Calculated properties

| crystal | symmetry | functional | result |
|---|---|---|---|
| GaLa2O6Sc | No. 225 | MACE-MPA-0 (machine-learned potential) | unit cell volume (Z = 4) 506.2 Å³ |
| Si2Sn | No. 141 | r²SCAN+D3(BJ) | unit cell volume (Z = 4) 234.6 Å³ |
| B2 InPd | - | GGA-PBEsol | unit cell volume 34.22 Å³; number of atoms in the cell 2 |
| Cu2I6Rh | No. 148 | r²SCAN+D3(BJ) | unit cell volume (hexagonal axes) 793.8 Å³; number of formula units Z 3 |